[r²SCAN+rVV10] InMo3Te3 (P63/m): In quadrupolar asymmetry parameter η_Q = 0.00, V_zz(Mo) = -7.08 ×10²¹ V/m², Mo quadrupolar asymmetry parameter η_Q = 0.39, Mo quadrupolar coupling constant C_Q (absolute value) = 3.77 MHz, highest Mo NQR frequency = 1.10 MHz, V_zz(Te) = 14.0 ×10²¹ V/m²
[r2SCAN] As2BaCuLi (I-4m2): spectral reflectance R(λ) at 450 nm = 41 %, spectral reflectance R(λ) at 550 nm = 41 %, spectral reflectance R(λ) at 633 nm = 42 %, spectral reflectance R(λ) at 650 nm = 42 %
[r²SCAN+rVV10] ISe4Sn4 (I4/m): transparency bandwidth above the lowest plasmon energy = 0.00 eV, width of the photon-energy interval showing hyperbolic behaviour = 0.11 eV, CIELAB chroma = 2, color coordinate L* = 77, a* value = -2, b* value = 0.0
[r²SCAN+U] CaCrP2O7 (P21/c): hull distance = 55 meV per atom, calculated density = 3.34 g/cm³